Computed values

* tetragonal ordered W0.75Mo0.25O3 (P4mm, No. 99): PET-OMat-S (machine-learned potential) cell volume (16 atoms) 229.1 Å³, volume per atom 14.32 Å³